DFT results

Compound  Space group  System  Method  Remark  Result
alarsite (aluminum arsenate)  -  Mo on the As site, under the most favorable growth conditions for the defect  r2SCAN with HSE06 band edges  -  defect formation energy at the valence band maximum (q = +1) -2.61 eV; defect formation energy at the valence band maximum (q = 0) 1.72 eV; defect formation energy at the valence band maximum (q = -1) 8.07 eV
tetragonal YOF  P4/nmm  interstitial H, in the growth that favours it most  r2SCAN with HSE06 band edges  -  defect formation energy at the valence band maximum (q = +1) -1.22 eV; defect formation energy at the valence band maximum (q = 0) 3.17 eV; defect formation energy at the valence band maximum (q = -1) 5.84 eV
Cd2SnSiP4  I-4, No. 82  Mn on the Sn site, under the most favorable growth conditions for the defect  r2SCAN with HSE06 band edges  further charges may be stable  defect formation energy at the valence band maximum (q = -1) 1.97 eV; defect formation energy at the valence band maximum (q = -2) 3.09 eV
Cu2ZnSiTe3S  Cm, No. 8  Al on the Zn site, under the most favorable growth conditions for the defect  r2SCAN with HSE06 band edges  -  defect formation energy at the valence band maximum (q = +1) 0.56 eV; defect formation energy at the valence band maximum (q = 0) 1.64 eV; defect formation energy at the valence band maximum (q = -1) 3.07 eV
silver thioarsenate  Pmn2_1, No. 31  S on the As site, under the most favorable growth conditions for the defect  r2SCAN with HSE06 band edges  -  defect formation energy at the valence band maximum (q = +1) 1.03 eV; defect formation energy at the valence band maximum (q = 0) 1.76 eV; defect formation energy at the valence band maximum (q = -1) 2.78 eV
Ba4Ti3O10  Fmm2  O vacancy, site 8c at 0 0.07 0.52, in the growth that favours it most  r2SCAN with HSE06 band edges  further charges may be stable  defect formation energy at the valence band maximum (q = +2) -6.54 eV; defect formation energy at the valence band maximum (q = +1) -3.26 eV
C11H10Cu2I2N2S  P-1, No. 2  vacant N site, 2i, frac. coords. 0.13 0.42 0.38, atomic μ fixed by the host's decomposition phases  r2SCAN+rVV10 with HSE06 band edges  further charges may be stable  defect formation energy at the valence band maximum (q = -1) 2.79 eV
(NH4)2Mg3(SO4)3(OH)2·2H2O  Cmc2_1, No. 36  vacant O site, 8b (0.12, 0.23, 0.65), μi set by the competing phases the host would decompose into  r2SCAN+rVV10 with HSE06 band edges  further charges may be stable  defect formation energy at the valence band maximum (q = 0) 1.46 eV